YWC₂ (space group Pnma)
functional: r2SCAN with spin–orbit coupling
remark: The undoped crystal's own electrons and holes change the coefficient by 10 μV/K or more up to 10²¹ per cm³ at 300 K, up to 10²¹ at 600 K and up to 10²¹ at 900 K, and the second set's often at heavier doping and lower temperature too. Those values, of which some even have their sign reversed, hang on the overlap, and on giving electrons and holes the same relaxation time. r2SCAN can close a real gap. HSE06 gives these bands no gap
relaxation-time-normalized electrical conductivity of the undoped crystal parallel to the a axis at 300 K: 100 ×10¹⁸ per Ω m s
relaxation-time-normalized electrical conductivity of the undoped crystal parallel to the a axis at 600 K: 97 ×10¹⁸ per Ω m s
relaxation-time-normalized electrical conductivity of the undoped crystal parallel to the a axis at 900 K: 95 ×10¹⁸ per Ω m s
intrinsic σ/τ along b at 300 K: 270 ×10¹⁸ per Ω m s
intrinsic σ/τ along b at 600 K: 270 ×10¹⁸ per Ω m s
intrinsic σ/τ along b at 900 K: 270 ×10¹⁸ per Ω m s

CuZn₃InS₅ (space group P1)
functional: r2SCAN with spin–orbit coupling
remark: The undoped crystal's own electrons and holes change the coefficient by 10 μV/K or more up to 10¹⁸ per cm³ at 900 K, and the second set's often at heavier doping and lower temperature too. Those values hang on the gap, and on giving electrons and holes the same relaxation time. r2SCAN usually makes a gap too narrow. HSE06 gives these bands a gap of 2.18 eV
intrinsic electrical conductivity in the most conductive direction divided by the relaxation time at 900 K: 0.0030 ×10¹⁸ per Ω m s
σ2/τ (undoped, 900 K): 0.0025 ×10¹⁸ per Ω m s
undoped σ/τ along the least conducting axis at 900 K: 0.0024 ×10¹⁸ per Ω m s

Ag₂HgSI₂ (space group Cmc2₁)
functional: r2SCAN with spin–orbit coupling
ratio of electrical conductivity to relaxation time at 900 K without doping: 0.00022 ×10¹⁸ per Ω m s

Hf₂FePdSb₂ (space group I4̄2d)
functional: r2SCAN with spin–orbit coupling
remark: The undoped crystal's own electrons and holes change the coefficient by 10 μV/K or more up to 10¹⁹ per cm³ at 900 K, and the second set's often at heavier doping and lower temperature too. Those values hang on the gap, and on giving electrons and holes the same relaxation time. HSE06 gives these bands a gap of 1.20 eV
ratio of electrical conductivity to relaxation time at 600 K without doping: 0.0013 ×10¹⁸ per Ω m s
ratio of electrical conductivity to relaxation time at 900 K without doping: 0.053 ×10¹⁸ per Ω m s

Cu₂TiTe₃ (space group C2/m)
functional: r2SCAN with spin–orbit coupling
remark: The undoped crystal's own electrons and holes change the coefficient by 10 μV/K or more up to 10²⁰ per cm³ at 300 K, up to 10²⁰ at 600 K and up to 10²⁰ at 900 K, and the second set's often at heavier doping and lower temperature too. Those values hang on the overlap, and on giving electrons and holes the same relaxation time. r2SCAN can close a real gap
intrinsic electrical conductivity in the most conductive direction divided by the relaxation time at 300 K: 5.9 ×10¹⁸ per Ω m s
intrinsic electrical conductivity in the most conductive direction divided by the relaxation time at 600 K: 13 ×10¹⁸ per Ω m s
intrinsic electrical conductivity in the most conductive direction divided by the relaxation time at 900 K: 20 ×10¹⁸ per Ω m s
σ2/τ (undoped, 300 K): 1.2 ×10¹⁸ per Ω m s
σ2/τ (undoped, 600 K): 3.8 ×10¹⁸ per Ω m s
σ2/τ (undoped, 900 K): 6.9 ×10¹⁸ per Ω m s

2H-molybdenum diselenide (space group P6₃/mmc)
functional: r2SCAN with spin–orbit coupling
remark: The undoped crystal's own electrons and holes change the coefficient by 10 μV/K or more up to 10¹⁸ per cm³ at 900 K, and the second set's often at heavier doping and lower temperature too. Those values hang on the gap, and on giving electrons and holes the same relaxation time. r2SCAN usually makes a gap too narrow. HSE06 gives these bands a gap of 1.37 eV
ratio of electrical conductivity to relaxation time at 600 K without doping: 0.00060 ×10¹⁸ per Ω m s
ratio of electrical conductivity to relaxation time at 900 K without doping: 0.028 ×10¹⁸ per Ω m s

delafossite AgRhO2 (space group R-3m)
functional: r2SCAN with spin–orbit coupling
remark: The undoped crystal's own electrons and holes change the coefficient by 10 μV/K or more up to 10¹⁸ per cm³ at 600 K and up to 10¹⁹ at 900 K, and the second set's often at heavier doping and lower temperature too. Those values, of which some even have their sign reversed, hang on the gap, and on giving electrons and holes the same relaxation time. r2SCAN usually makes a gap too narrow. HSE06 gives these bands a gap of 2.12 eV
ratio of electrical conductivity to relaxation time at 600 K without doping: 0.0081 ×10¹⁸ per Ω m s
ratio of electrical conductivity to relaxation time at 900 K without doping: 0.23 ×10¹⁸ per Ω m s

HfBe₅ (space group P6/mmm)
functional: r2SCAN with spin–orbit coupling
remark: The undoped crystal's own electrons and holes change the coefficient by 10 μV/K or more up to 10²¹ per cm³ at 300 K, up to 10²¹ at 600 K and up to 10²¹ at 900 K, and the second set's often at heavier doping and lower temperature too. Those values hang on the overlap, and on giving electrons and holes the same relaxation time. HSE06 gives these bands no gap
ratio of electrical conductivity to relaxation time at 300 K without doping: 290 ×10¹⁸ per Ω m s
ratio of electrical conductivity to relaxation time at 600 K without doping: 290 ×10¹⁸ per Ω m s
ratio of electrical conductivity to relaxation time at 900 K without doping: 300 ×10¹⁸ per Ω m s

Ag₂HgSnS₄ (space group I4̄2m)
functional: r2SCAN with spin–orbit coupling
remark: The undoped crystal's own electrons and holes change the coefficient by 10 μV/K or more up to 10¹⁹ per cm³ at 600 K and up to 10²⁰ at 900 K, and the second set's often at heavier doping and lower temperature too. Those values, of which some even have their sign reversed, hang on the gap, and on giving electrons and holes the same relaxation time. r2SCAN usually makes a gap too narrow. HSE06 gives these bands a gap of 0.96 eV
ratio of electrical conductivity to relaxation time at 300 K without doping: 0.0055 ×10¹⁸ per Ω m s
ratio of electrical conductivity to relaxation time at 600 K without doping: 0.25 ×10¹⁸ per Ω m s
ratio of electrical conductivity to relaxation time at 900 K without doping: 1.1 ×10¹⁸ per Ω m s

ZrCuSiAs (space group P4/nmm)
functional: r2SCAN with spin–orbit coupling
remark: The undoped crystal's own electrons and holes change the coefficient by 10 μV/K or more up to 10²¹ per cm³ at 300 K, up to 10²¹ at 600 K and up to 10²¹ at 900 K, and the second set's often at heavier doping and lower temperature too. Those values, of which some even have their sign reversed, hang on the overlap, and on giving electrons and holes the same relaxation time. r2SCAN can close a real gap. HSE06 gives these bands no gap
ratio of electrical conductivity to relaxation time at 300 K without doping: 220 ×10¹⁸ per Ω m s
ratio of electrical conductivity to relaxation time at 600 K without doping: 220 ×10¹⁸ per Ω m s
ratio of electrical conductivity to relaxation time at 900 K without doping: 220 ×10¹⁸ per Ω m s

BaGaGeH (space group P3m1)
functional: r2SCAN with spin–orbit coupling
remark: The undoped crystal's own electrons and holes change the coefficient by 10 μV/K or more up to 10¹⁸ per cm³ at 600 K and up to 10¹⁹ at 900 K, and the second set's often at heavier doping and lower temperature too. Those values, of which some even have their sign reversed, hang on the gap, and on giving electrons and holes the same relaxation time. r2SCAN usually makes a gap too narrow. HSE06 gives these bands a gap of 0.81 eV
ratio of electrical conductivity to relaxation time at 300 K without doping: 6.4e-05 ×10¹⁸ per Ω m s
ratio of electrical conductivity to relaxation time at 600 K without doping: 0.026 ×10¹⁸ per Ω m s
ratio of electrical conductivity to relaxation time at 900 K without doping: 0.27 ×10¹⁸ per Ω m s

frohbergite (iron ditelluride)
functional: r2SCAN with spin–orbit coupling
remark: The undoped crystal's own electrons and holes change the coefficient by 10 μV/K or more up to 10¹⁹ per cm³ at 600 K and up to 10²⁰ at 900 K, and the second set's often at heavier doping and lower temperature too. Those values hang on the gap, and on giving electrons and holes the same relaxation time. r2SCAN usually makes a gap too narrow
relaxation-time-normalized electrical conductivity of the undoped crystal parallel to the a axis at 300 K: 0.00098 ×10¹⁸ per Ω m s
relaxation-time-normalized electrical conductivity of the undoped crystal parallel to the a axis at 600 K: 0.15 ×10¹⁸ per Ω m s
relaxation-time-normalized electrical conductivity of the undoped crystal parallel to the a axis at 900 K: 1.1 ×10¹⁸ per Ω m s
intrinsic σ/τ along b at 300 K: 0.00070 ×10¹⁸ per Ω m s
intrinsic σ/τ along b at 600 K: 0.12 ×10¹⁸ per Ω m s
intrinsic σ/τ along b at 900 K: 0.87 ×10¹⁸ per Ω m s

AgGe2As3 (space group Cc)
functional: r2SCAN with spin–orbit coupling
remark: The undoped crystal's own electrons and holes change the coefficient by 10 μV/K or more up to 10²⁰ per cm³ at 300 K, up to 10²⁰ at 600 K and up to 10²¹ at 900 K, and the second set's often at heavier doping and lower temperature too. Those values, of which some even have their sign reversed, hang on the overlap, and on giving electrons and holes the same relaxation time. r2SCAN can close a real gap. HSE06 gives these bands no gap
intrinsic electrical conductivity in the most conductive direction divided by the relaxation time at 300 K: 36 ×10¹⁸ per Ω m s
intrinsic electrical conductivity in the most conductive direction divided by the relaxation time at 600 K: 39 ×10¹⁸ per Ω m s
intrinsic electrical conductivity in the most conductive direction divided by the relaxation time at 900 K: 47 ×10¹⁸ per Ω m s
σ2/τ (undoped, 300 K): 14 ×10¹⁸ per Ω m s
σ2/τ (undoped, 600 K): 17 ×10¹⁸ per Ω m s
σ2/τ (undoped, 900 K): 20 ×10¹⁸ per Ω m s